Hg₂GeSe (No. 164) by PBEsol → unit cell volume (Z = 2) 190.7 Å³, volume per atom 23.84 Å³
Cu₃Ga₄Al (No. 123) by r2SCAN+rVV10 → unit cell volume (8 atoms) 115.8 Å³, volume per atom 14.47 Å³
MnZn (No. 221) by PBEsol → unit cell volume (2 atoms) 25.31 Å³
Mn₂AuZn (No. 123) by SevenNet-0 (machine-learned potential) → unit cell volume 63.12 Å³, number of formula units Z 1
NaTlBaO₃ (No. 9) by r2SCAN → unit cell volume 391.2 Å³, number of formula units Z 4
Ag₂AlGaS₄ (No. 82) by r2SCAN → unit cell volume 341.9 Å³, number of formula units Z 2
In₈AsPS₄ (No. 38) by MACE-MPA-0 (machine-learned potential) → unit cell volume 738.4 Å³, number of atoms in the cell 28, volume per atom 26.37 Å³
TiW2NbCo8 (R3m) by MACE-MPA-0 (machine-learned potential) → unit cell volume (hexagonal axes, Z = 3) 444.7 Å³
Co₂Mn₃O₈ (No. 212) by r2SCAN+U → unit cell volume (Z = 4) 548.6 Å³
GeSe₂ (No. 88) by HSE06+D3 → unit cell volume (48 atoms) 1310 Å³
TiSi (No. 65) by PBE+rVV10L → unit cell volume (4 atoms) 58.04 Å³, volume per atom 14.51 Å³
BaSrOSe (No. 123) by MACE-MPA-0+D3(BJ) (machine-learned potential) → unit cell volume 107.0 Å³, number of formula units Z 1